First-principles data

monoclinic BaMg9Zn3 [C2/m] by DFT (r2SCAN) -> N(EF) 0.35 per eV per atom